With r2SCAN, we obtain for Ba2IrNbO6 [Fm-3m] (at 300 K) a third-order force as a percentage of the second-order force for classical thermal displacements of 15, a percent 4-phonon contribution to τ⁻¹ of heat-carrying phonons of 4 and a coherences' conductivity κC as a percentage of total lattice thermal conductivity of 3.